Simulation summary

Rb2LiCrI6 (C2/m, #12); r²SCAN+U+rVV10; cell volume V (Z = 2) 744.6 Å³; volume per atom 37.23 Å³
dithulium trisulfide (Pnma, #62); r2SCAN; cell volume V (20 atoms) 412.0 Å³
HfNAt (Pmmn, #59); PET-MAD-S 1.6+D3(BJ) (machine-learned potential); cell volume V (6 atoms) 147.3 Å³; volume per atom 24.55 Å³
La2Ir2Ni (Immm, #71); r²SCAN+rVV10; cell volume V (Z = 2) 207.2 Å³
Hf2Bi (P4/nmm, #129); r²SCAN+rVV10; cell volume V (6 atoms) 143.5 Å³
Cs2PbCl2Br2 (I4/mmm); optB88-vdW; cell volume V 555.1 Å³; number of formula units Z 2; volume per atom 39.65 Å³
BiTeO (I4/mmm, #139); PBEsol; cell volume V (12 atoms) 279.0 Å³
BaCa3Al8 (P3m1); r2SCAN; cell volume V 268.9 Å³; number of formula units Z 1
V3NiCo4Si4 (Pm, #6); PBEsol; cell volume V 138.4 Å³; number of formula units Z 1
BaCoF6 (R-3m, #166); r2SCAN; cell volume V (hexagonal axes, 24 atoms) 335.9 Å³; volume per atom 14.00 Å³
MoNi2Si2 (P4/mbm, #127); r2SCAN; cell volume V 118.4 Å³; number of formula units Z 2; volume per atom 11.84 Å³
CuBiTe2 (R3m, #160); PBE; cell volume V (hexagonal axes) 404.4 Å³; number of formula units Z 3; volume per atom 33.70 Å³
rhombohedral perovskite potassium metaniobate; PBE; cell volume V (hexagonal axes, Z = 3) 199.5 Å³; volume per atom 13.30 Å³
C4HClN2S2 (P21/c, #14); HSE06+D3(BJ); cell volume V 652.6 Å³; number of formula units Z 4; volume per atom 16.32 Å³
BeCd3Te4 (P3m1, #156); SevenNet-0 (machine-learned potential); cell volume V 259.7 Å³; number of atoms in the cell 8
Sc4Ti4WRu6Ir (Fm-3m); PBEsol; cell volume V 1947 Å³; number of formula units Z 8